alpha-cesium antimony chloride (#164) by r²SCAN+rVV10 -> rms atomic displacement of cesium per Cartesian direction at 298 K 0.192 Å, rms atomic displacement of antimony per Cartesian direction at 298 K 0.136 Å, rms atomic displacement of chlorine per Cartesian direction at 298 K 0.198 Å